Compound  Space group  Case  Theory  Remark  Result
LiCdBO3  P-6  -  DFT (r2SCAN)  -  electron mass (in the ab plane) 0.55 m_e; electron mass (along c) 0.42 m_e
Bi1 Cr2 O6 Y1  R3  -  r2SCAN+U  -  net moment 0.00 μB per atom
HfGeO4  P21212  (010) surface, 10.0 Å film  DFT (PBEsol)  -  computed smallest direct gap 2.883 eV
Al1 C4 Ti8  I4/m  dilute limit of Si doping  DFT (r2SCAN)  it replaces Al; with a chemical potential of -0.95 eV for the replaced atom  heat of solution from its element -0.94 eV